DFT results

| formula | symmetry | system | functional | result |
|---|---|---|---|---|
| SrCaYRuO₆ | Pc, #7 | T = 300 K | r2SCAN meta-GGA | percentage ratio of third-order to harmonic forces under classical thermal sampling 15; percentage contribution of four-phonon processes to the scattering of heat-carrying phonons 11; 100 × κC/(κP + κC) 17 |
| BaSeBr | Immm, #71 | [010] axis strained uniaxially by -1.5% | r2SCAN meta-GGA | calculated smallest direct gap 2.098 eV |
| TiFeCoGe | F4̄3m, #216 | - | r2SCAN meta-GGA | calculated energy band gap 0.00 eV |
| CsLiCdO2 | P-1 | (010) surface, 5.6 Å film | HSE06 hybrid DFT | calculated smallest direct gap 2.621 eV |